{"formula": "La3Bi3O11", "sg": "Pn-3", "xc": "DFT-HSE06", "conventional cell volume (68 atoms) [Å³]": 1014, "volume per atom [Å³]": 14.91}
{"formula": "MgZnO₂", "sg": "P3m1, trigonal", "xc": "MACE-MPA-0+D3(BJ) (machine-learned potential)", "volume of the unit cell [Å³]": 95.96, "number of formula units Z": 2, "volume per atom [Å³]": 11.99}
{"formula": "Ti₆InSn", "sg": "P-6m2, hexagonal", "xc": "DFT-HSE06", "unit cell volume (8 atoms) [Å³]": 141.7}
{"formula": "Zr₂CO", "sg": "Pmma, orthorhombic", "xc": "DFT-r2SCAN", "unit-cell volume [Å³]": 100.5, "number of atoms in the cell": 8}
{"formula": "ErBiTe₃", "sg": "R3m, rhombohedral", "xc": "r2SCANh", "volume of the unit cell (hexagonal axes, 15 atoms) [Å³]": 525.1, "volume per atom [Å³]": 35.01}
{"formula": "Y₄PdAg₃", "sg": "Pmm2, orthorhombic", "xc": "DFT-r2SCAN", "cell volume [Å³]": 192.4, "number of formula units Z": 1}
{"formula": "MgSnSiO₅", "sg": "Cc, monoclinic", "xc": "DFT-PBEsol", "volume of the conventional unit cell (32 atoms) [Å³]": 381.5, "volume per atom [Å³]": 11.92}
{"formula": "C₂H₆ClCuSe", "sg": "P2₁/c, monoclinic", "xc": "r2SCAN+rVV10", "cell volume [Å³]": 510.0, "number of atoms in the cell": 44, "volume per atom [Å³]": 11.59}
{"formula": "TlAgSe", "sg": "P4/nmm, tetragonal", "xc": "DFT (LDA)", "unit cell volume [Å³]": 139.1, "number of formula units Z": 2}
{"formula": "Ag₄Au₃", "sg": "Immm, orthorhombic", "xc": "DFT-r2SCAN", "volume of the unit cell [Å³]": 243.0, "number of atoms in the cell": 14}
{"formula": "La₃In₂Ga", "sg": "P-3m1, trigonal", "xc": "DFT-HSE06", "cell volume V [Å³]": 177.6, "number of formula units Z": 1}
{"formula": "Rb₂LiAsO₄", "sg": "Cmc2₁, orthorhombic", "xc": "DFT-r2SCAN", "conventional cell volume (Z = 4) [Å³]": 535.4}